r²SCAN+rVV10 gives InSbSeS<sub>2</sub> in R-3m, #166 a unit cell volume (hexagonal axes) of 732.6 Å³ and a number of formula units Z of 6. PBEsol gives Co<sub>3</sub>Cu<sub>3</sub>Ni<sub>2</sub> in P2/m, #10 a unit cell volume (8 atoms) of 85.93 Å³. HSE12s predicts that Au2AgCu in P4/mmm has a unit cell volume of 65.07 Å³ and a number of formula units Z of 1. r2SCAN predicts that WOs in Pmma, #51 has a unit cell volume of 59.92 Å³, a number of atoms in the cell of 4 and a volume per atom of 14.98 Å³.